Simulation summary

Within r2SCAN meta-GGA, Th3Ni3Sn4 (I-43d) is found to have a Th-site Vzz of 13.3 ×10²¹ V/m², a Th quadrupolar asymmetry parameter ηQ of 0.00, a magnitude of CQ(Th) of 1002 MHz, a highest Th NQR frequency of 301 MHz, a Ni-site Vzz of -0.30 ×10²¹ V/m² and a Ni quadrupolar asymmetry parameter ηQ of 0.00.
Within HSE06 hybrid DFT, alpha-cerous sulfide (Pnma) is found to have a theoretical minimum direct band gap of 1.37 eV. In the lab, Ce2S3 (Th3P4 type, I-43d) shows a band gap of 2.24 eV.
Within r2SCAN+rVV10, TaVSbTe6 (P2_1/m) is found to have a net magnetic moment μ of 0.0 μB/atom.
Si on Al's site in rhombohedral BiAlO3 (R3c) was studied in a hydrogen-like model (on r2SCAN's band mass) (remark: a hydrogen-like estimate), where its HSE06 dopant donor ionization energy EC − ED equals 0.00 eV and its ionisation energy of the defect's deepest level with respect to the nearer band edge (HSE06) equals 0.00 eV.